Simulation summary

1. Y<sub>4</sub>C<sub>2</sub>BiSb (P-6m2, #187): r2SCAN cell volume V 179.8 Å³, number of atoms in the cell 8
2. Ti6AgAu (Pm-3): PET-MAD-S 1.6 (machine-learned potential) cell volume V (8 atoms) 133.3 Å³, volume per atom 16.66 Å³
3. Nb<sub>2</sub>CrFe<sub>3</sub> (P6<sub>3</sub>/mmc, #194): PBEsol cell volume V 151.7 Å³, number of formula units Z 2, volume per atom 12.64 Å³
4. C15 ScIr2 (Fd-3m): mBEEF cell volume V 387.4 Å³, number of formula units Z 8
5. SrY<sub>3</sub>In<sub>2</sub> (Pmc2<sub>1</sub>, #26): PBEsol cell volume V (Z = 2) 346.4 Å³, volume per atom 28.87 Å³
6. Pb2SnCdTe4 (R-3m): PBEsol cell volume V (hexagonal axes) 747.0 Å³, number of atoms in the cell 24
7. Ca<sub>3</sub>Ag<sub>6</sub>SnSi<sub>5</sub> (Fmm2, #42): PBEsol cell volume V 1164 Å³, number of atoms in the cell 60
8. HfTi<sub>2</sub>N<sub>3</sub> (Immm, #71): r2SCAN cell volume V (12 atoms) 123.6 Å³
9. CaNiO (P42/mmc): r²SCAN+rVV10 cell volume V (6 atoms) 85.33 Å³
10. SrCu<sub>2</sub>S<sub>2</sub> (P-3m1, #164): PET-OMAD-S (machine-learned potential) cell volume V 89.14 Å³, number of formula units Z 1
11. magnesium aluminate (Imma, #74): vdW-DF cell volume V 274.6 Å³, number of atoms in the cell 28, volume per atom 9.806 Å³
12. CuZn5O6 (P3m1): SevenNet-0 (machine-learned potential) cell volume V 147.6 Å³, number of formula units Z 1
13. BaAl<sub>2</sub>SnO<sub>6</sub> (R32, #155): SevenNet-l3i5+D3(BJ) (machine-learned potential) cell volume V (hexagonal axes, 30 atoms) 334.8 Å³
14. ScMo<sub>2</sub>C<sub>2</sub>H (P-3m1, #164): r2SCAN cell volume V (6 atoms) 61.80 Å³
15. Mg<sub>2</sub>LaY<sub>3</sub> (P4/mmm, #123): PBEsol cell volume V (Z = 1) 171.8 Å³
16. Ta<sub>4</sub>NbC<sub>5</sub> (I4/m, #87): SevenNet-l3i5 (machine-learned potential) cell volume V 225.8 Å³, number of formula units Z 2, volume per atom 11.29 Å³